tetragonal V₄Fe₅Al (#123), (110) surface plane, 4.0 Å thick film | PBEsol+DMFT | Sommerfeld constant 51.47 mJ/(mol K²)